Calculated properties

Crystal & Space group & Theory & Result & experimental value \\
\hline
Fe4 Pd15 Pt1 & P4/mmm, #123 & r²SCAN & net magnetization 0.76 T; spin polarization ratio at the Fermi level -58 % & - \\
Co4 Mn3 Sb1 & I4/mmm, #139 & r²SCAN & net magnetization 1.65 T; spin polarization ratio at the Fermi level 96 % & - \\
Na2AgPuBr6 & P21/c & r2SCAN+U & net magnetization 0.20 T & - \\
Mn2 Na3 S6 U1 & C2/m, #12 & r²SCAN & net magnetization 0.047 T & - \\
Ca2 Eu1 O6 Sb1 & Pc, #7 & r²SCAN & net magnetization 0.53 T & - \\
K2MoI4Cl2 & C2/m & r2SCAN+U+rVV10 & net magnetization 0.075 T & - \\
Co1 Ir1 & C2/m, #12 & r²SCAN & net magnetization 1.16 T; spin polarization ratio at the Fermi level -19 % & - \\
Co1 Eu1 H6 La1 & F-43m, #216 & r²SCAN & net magnetization 1.08 T & - \\
Ba4NbAs4 & P42/nmc & r2SCAN+rVV10 & net magnetization 0.035 T; spin polarization ratio at the Fermi level 50 % & - \\
Am1 I4 O12 Pd1 & P1, #1 & r²SCAN & net magnetization 0.28 T & - \\
Cu2 Sc3 Zr1 & P4mm, #99 & r²SCAN & net magnetization 0.15 T; spin polarization ratio at the Fermi level 32 % & - \\
perovskite GdTiO3 & - & r²SCAN & net magnetization 1.19 T & saturation moment per atom 1.16 μB (at high field, magnetization) \\
Mn5VO8 & C2/m & r2SCAN+U & net magnetization 0.29 T & - \\
YNiPt2 & P4/mmm & r²SCAN & net magnetization 0.092 T; spin polarization ratio at the Fermi level -69 % & - \\
Ba4 Ga1 Zn2 & R-3m, #166 & r²SCAN & net magnetization 0.026 T; spin polarization ratio at the Fermi level 28 % & - \\
Ta6MoCr & I4/mmm & r²SCAN & net magnetization 0.10 T; spin polarization ratio at the Fermi level -26 % & - \\
Br8 Li2 Np1 Pu1 & P-1, #2 & r2SCAN+rVV10 & net magnetization 0.29 T & - \\
Cr1 Ga1 Ni6 & P4/mmm, #123 & r²SCAN & net magnetization 0.18 T; spin polarization ratio at the Fermi level 79 % & - \\
Na2CrNpO6 & P21/c & r²SCAN & net magnetization 0.30 T; spin polarization ratio at the Fermi level 100 % & - \\
K2NiF4-type Ba2RuO4 & - & r²SCAN & net magnetization 0.22 T; spin polarization ratio at the Fermi level -92 % & - \\
Ag1 Cl6 Na1 Rh1 & P-31c, #163 & r²SCAN & net magnetization 0.057 T; spin polarization ratio at the Fermi level -87 % & - \\
TlCuOsBr6 & P312 & r2SCAN+rVV10 & net magnetization 0.087 T; spin polarization ratio at the Fermi level -100 % & - \\
Mo1 Sc2 & P4/nmm, #129 & r²SCAN & net magnetization 0.11 T; spin polarization ratio at the Fermi level -23 % & - \\
Br6 Cs2 Cu1 Mn1 & P4/nmm, #129 & r2SCAN+U+rVV10 & net magnetization 0.16 T & - \\